Computed values

amorphous La<sub>2</sub>Hf<sub>2</sub>O<sub>7</sub>, Nb-on-Hf substitution; hybrid DFT (HSE06) (remark: this method missed its lab check; a learned potential made the glass; only 2 of 6 sites gave a value); standard deviation of the vertical 0 → -1 trap level above the valence band edge, taken over sites 0.20 eV
amorphous Al<sub>2</sub>HfO<sub>5</sub>, In-on-Hf substitution; hybrid DFT (HSE06) (remark: this method missed its lab check; a learned potential made the glass); standard deviation of the vertical 0 → -1 trap level above the valence band edge, taken over sites 0.46 eV; standard deviation of the vertical -2 → -1 trap level above the valence band edge, taken over sites 0.86 eV; standard deviation of the vertical -3 → -2 trap level above the valence band edge, taken over sites 0.47 eV
amorphous Sc<sub>2</sub>O<sub>3</sub>, F interstitial; hybrid DFT (HSE06) (remark: this method missed its lab check; a learned potential made the glass); standard deviation of the vertical 0 → -1 trap level above the valence band edge, taken over sites 0.25 eV
amorphous La2O3, Al on La's site; hybrid DFT (HSE06) (remark: this method missed its lab check; a learned potential made the glass; only 3 of 6 sites gave a value); standard deviation of the vertical +1 → 0 trap level above the valence band edge, taken over sites 0.57 eV
amorphous Nb<sub>2</sub>O<sub>5</sub>, C-on-O substitution; hybrid DFT (HSE06) (remark: this method missed its lab check; a learned potential made the glass); standard deviation of the vertical +1 → +2 trap level above the valence band edge, taken over sites 0.46 eV; standard deviation of the vertical +1 → 0 trap level above the valence band edge, taken over sites 0.37 eV; standard deviation of the vertical 0 → +1 trap level above the valence band edge, taken over sites 0.47 eV; standard deviation of the vertical -2 → -1 trap level above the valence band edge, taken over sites 0.18 eV